DFT results

Calculations on CuTi3V2(PO4)6 (space group P1) with r2SCAN+U yield a Pugh's ductility index (B/G) of 2.51, a longitudinal elastic wave velocity (v_l) of 7.85 km s⁻¹, a v_t of 4.01 km s⁻¹, a mean sound velocity v_m of 4.49 km s⁻¹, a θ_Debye of 582 K and a κ_min of 1.7 W/m·K.
Calculations on BiB4O6(OH)3 (space group P-1) with r2SCAN+rVV10 yield a Pugh's ductility index (B/G) of 1.71, a longitudinal elastic wave velocity (v_l) of 4.49 km s⁻¹, a v_t of 2.57 km s⁻¹, a mean sound velocity v_m of 2.86 km s⁻¹, a θ_Debye of 395 K and a κ_min of 1.2 W/m·K.
With r²SCAN, we obtain for Ca2Pd3AuGa4 (space group P-4m2) (remark: metallic, and in good metals electrons carry most of the heat) a Pugh's ductility index (B/G) of 6.39, a longitudinal elastic wave velocity (v_l) of 3.77 km s⁻¹, a v_t of 1.36 km s⁻¹, a mean sound velocity v_m of 1.54 km s⁻¹, a θ_Debye of 171 K and a κ_min of 0.50 W/m·K.
With r²SCAN, we obtain for SrAlNbO5 (space group C2/c) a Pugh's ductility index (B/G) of 2.04, a longitudinal elastic wave velocity (v_l) of 6.78 km s⁻¹, a v_t of 3.69 km s⁻¹, a mean sound velocity v_m of 4.12 km s⁻¹, a θ_Debye of 518 K and a κ_min of 1.4 W/m·K.